Within the Boltzmann equation for a metal (on r²SCAN's electron-phonon coupling, with PBEsol's spin-orbit correction), Hf2ZrC2 (space group R-3m, No. 166) is found to have an electron MFP at 300 K (r²SCAN, incl. SOC correction if any) of 7.3 nm, a r2SCAN electron-phonon resistivity at 300 K, SOC-corrected where applicable of 27.62 μΩ-cm, an electrical resistivity of a square nanowire 8 nm wide at 300 K (r2SCAN, with any SOC correction) of 41.7 μΩ-cm, a τ_Drude (300 K, r2SCAN, SOC-corrected where applicable) of 14.1 fs, a resistivity anisotropy ρ_max/ρ_min of 1.47 and a phonon-limited resistivity along the most conductive direction at 300 K of 24.69 μΩ-cm.
BiZr2O2 (space group I4/mmm) was studied in the Boltzmann equation for a metal (on r²SCAN's electron-phonon coupling, with PBEsol's spin-orbit correction), where its electron MFP at 300 K (r²SCAN, incl. SOC correction if any) equals 5.8 nm, its r2SCAN electron-phonon resistivity at 300 K, SOC-corrected where applicable equals 50.66 μΩ-cm, its electrical resistivity of a square nanowire 8 nm wide at 300 K (r2SCAN, with any SOC correction) equals 57.2 μΩ-cm, its τ_Drude (300 K, r2SCAN, SOC-corrected where applicable) equals 12.0 fs, its resistivity anisotropy ρ_max/ρ_min equals 3.40 and its phonon-limited resistivity along the most conductive direction at 300 K equals 38.74 μΩ-cm.
Within the Boltzmann equation for a metal (on r²SCAN's electron-phonon coupling, with PBEsol's spin-orbit correction), La2Th3 (space group R-3m) is found to have an electron MFP at 300 K (r²SCAN, incl. SOC correction if any) of 2.2 nm, a ρph(300 K) of 88.28 μΩ-cm, an electrical resistivity of a square nanowire 8 nm wide at 300 K (r2SCAN, with any SOC correction) of 97.4 μΩ-cm, a τ_Drude (300 K, r2SCAN, SOC-corrected where applicable) of 3.8 fs, a maximum-to-minimum directional resistivity ratio from r2SCAN with any spin-orbit coupling correction of 1.33 and a ρph(300 K) along the best-conducting direction (r2SCAN, SOC-corrected where applicable) of 81.04 μΩ-cm.
TaBeB (space group P-6m2, No. 187) was studied in the Boltzmann equation for a metal (on r²SCAN's electron-phonon coupling, with PBEsol's spin-orbit correction), where its electron MFP at 300 K (r²SCAN, incl. SOC correction if any) equals 77.6 nm, its r2SCAN electron-phonon resistivity at 300 K, SOC-corrected where applicable equals 11.92 μΩ-cm, its electrical resistivity of a square nanowire 8 nm wide at 300 K (r2SCAN, with any SOC correction) equals 96.8 μΩ-cm, its τ_Drude (300 K, r2SCAN, SOC-corrected where applicable) equals 120.8 fs, its resistivity anisotropy ρ_max/ρ_min equals 1.02 and its phonon-limited resistivity along the most conductive direction at 300 K equals 11.85 μΩ-cm.
Within phonons alone in r²SCAN, at 300 K, Fe5AlSi4 (space group P4/mmm, No. 123) is found to have an electron MFP at 300 K (r²SCAN, incl. SOC correction if any) of 45.9 nm and a ρph(300 K) of 4.42 μΩ-cm.
Within phonons alone in r²SCAN, at 300 K, FeB-type TiSi (space group Pnma) is found to have an electron MFP at 300 K (r²SCAN, incl. SOC correction if any) of 15.9 nm and a r2SCAN electron-phonon resistivity at 300 K, SOC-corrected where applicable of 20.87 μΩ-cm.
Within phonons alone in r²SCAN, at 300 K, Y5GeS4 (space group I4/m, No. 87) is found to have an electron MFP at 300 K (r²SCAN, incl. SOC correction if any) of 7.3 nm and a r2SCAN electron-phonon resistivity at 300 K, SOC-corrected where applicable of 22.16 μΩ-cm.
Within phonons alone in r²SCAN, at 300 K, Rh2As (space group Fm-3m, No. 225) is found to have an electron MFP at 300 K (r²SCAN, incl. SOC correction if any) of 23.1 nm and a r2SCAN electron-phonon resistivity at 300 K, SOC-corrected where applicable of 4.53 μΩ-cm.